First-principles data

HSE06 with spin-orbit coupling run on Ag1 Bi1 O2 in Aem2 finished: conduction-band-edge spin splitting calculated with HSE06 = 296 meV, HSE06 k-linear spin-splitting coefficient at the CBM = 1.76 eV Å, Rashba character of the spin texture around the conduction band minimum in HSE06 = 31 %, HSE06 single-axis weight of the spin polarisation at the bottom of the conduction band = 96 %, overall uniaxial spin fraction at the conduction band minimum in HSE06 = 92 %, HSE06 VBM valley splitting = 0.000 meV